DFT results

Within r2SCAN, Ti2MoCo (space group P4/mmm) is found to have a mean interband ε2 from 800 to 2500 nm of 36.
the tantalum cobalt boride TaCo$_2$B$_4$ (space group Immm, No. 71) was studied in r2SCAN (remark: without LO-TO splitting), where its highest zone-center phonon equals 822 cm⁻¹.
Within r2SCAN, intermetallic SrMg$_2$ZnSn (space group I4mm, No. 107) is found to have a reflectance (450 nm) of 49 %, a reflectance (550 nm) of 57 %, a reflectance (633 nm) of 64 % and a reflectance (650 nm) of 63 %.
Within r²SCAN+D4, MnSiO$_3$ (space group P2$_1$/c, No. 14) is found to have a lattice constant a of 9.564 Å, a lattice constant b of 9.196 Å, a lattice constant c of 5.292 Å and a cell angle β of 102.96 degrees.
hexagonal Ru (0001) on cubic CaS (100) was studied in r²SCAN+rVV10 (remark: this method failed a lab check: work of separation), where its work of separation equals 1.36 J/m².
LaTaSbO (space group P4/nmm, No. 129) was studied in LDA, where its density of states within about 0.2 eV of the Fermi level equals 0.584 states/eV per atom.
Within r2SCAN, the barium strontium silicide BaSrSi (space group Pnma, No. 62) is found to have a computed least direct gap of 0.71 eV.
the potassium manganese vanadium sulfide KMnVS$_3$ (space group Cmcm, No. 63) was studied in r²SCAN with spin–orbit coupling, where its orbital moments (spins along [0.05 1 −0.01], V) equals -0.024 μB.
the vanadium nitride V$_6$N (space group P$\bar{3}$1m, No. 162) was studied in PBEsol, where its density of states within about 0.2 eV of the Fermi level equals 1.349 states/eV per atom.
half-Heusler MgAuSn (space group F-43m) was studied in r2SCAN, where its vibrational free energy (50 K) equals 24 meV/atom, its vibrational free energy (100 K) equals 19 meV/atom, its vibrational free energy (200 K) equals -5 meV/atom, its vibrational free energy (298 K) equals -40 meV/atom, its vibrational free energy (600 K) equals -192 meV/atom and its vibrational free energy (1000 K) equals -454 meV/atom.
Within dielectric-dependent PBE0, the a-Ge$_{0.8}$Mg$_{0.2}$O$_{1.8}$/GaN interface (remark: a learned potential made the glass) is found to have a computed insulator gap of 6.086 eV.
The (010) surface of ScNb2O6 (space group P21/c) (4.8 Å film) was studied in PBEsol+DMFT, where its largest lasting moment of a d shell in the paramagnet equals 0.256 μB, its largest instantaneous moment of a d shell equals 1.441 μB and its mass enhancement of the quasiparticles equals 1.207.